Simulation summary

Formula  Space group  Method  Reflectivity (450 nm) [%]  Reflectivity (550 nm) [%]  Reflectivity (633 nm) [%]  Reflectivity (650 nm) [%]
Ge4PtRh3Sr2  P-4m2, No. 115  r²SCAN  42  48  60  63
Ga3IrMg2  R-3m, No. 166  r²SCAN  51  62  60  60
Au4BiSn3Sr2  P-4m2, No. 115  r²SCAN  49  53  54  55
BaCaGe3  Cmcm, No. 63  r²SCAN  39  44  39  38
BaCu2  I41/amd  r²SCAN  43  55  64  64
CuGe2MnY  I-4m2, No. 119  r²SCAN  43  46  48  49
Pd9PtAl2  P4/mmm  r²SCAN  58  62  68  69
Ca5CdPb3  P6_3/mcm, No. 193  r²SCAN  57  55  48  49
Pd7P3  R-3  r²SCAN  41  49  55  55
Al2Nb2Zr  P4/mbm, No. 127  r²SCAN  49  48  47  47
Ir2La6NiRh  R3, No. 146  r²SCAN  48  47  46  47
As6La5Sr  C2/m, No. 12  r2SCAN+rVV10  27  28  29  29
AuLa2Pt  P2_1/m, No. 11  r²SCAN  34  44  56  57
U2Mn2C3  C2/m  r²SCAN  50  55  57  57
Zr7Ni10  Cmce  r²SCAN  50  54  54  56
AlCu2LaPd4  R-3m, No. 166  r²SCAN  49  55  60  62
Ba2La3Se6  C2/m, No. 12  r2SCAN+rVV10  21  15  13  13
La2RhCuAu  P21/m  r²SCAN  50  52  53  53
As3Ca2Ni4Sb  P-4m2, No. 115  r²SCAN  32  40  50  52
CaPt2Si2  I4/mmm, No. 139  r²SCAN  65  68  69  69
Ni2Ta3Zr  Fmm2, No. 42  r²SCAN  53  61  62  62
BaIn5  P6/mmm, No. 191  r²SCAN  73  75  74  75
C4Ti3V  I4/mmm, No. 139  r²SCAN  48  51  48  47
Co3NiTi2  R-3m, No. 166  r²SCAN  56  57  62  63
LaNi9Si2  I4_1/amd, No. 141  r²SCAN  59  64  66  66
Be2Ru  P6_3/mmc, No. 194  r²SCAN  61  64  65  66
CoRhSi2Y  I-4m2, No. 119  r²SCAN  42  43  51  54
Ir3Rh2V3  Immm, No. 71  r²SCAN  68  68  67  66
Pt5Y3  Cmmm, No. 65  r²SCAN  48  54  60  62
Ca2RhSn6  Amm2, No. 38  r²SCAN  50  55  57  58
Nb3Ru5B2  P4/mbm  r²SCAN  59  58  57  57
Co3Ga2Al  P4/mmm  r²SCAN  42  47  50  50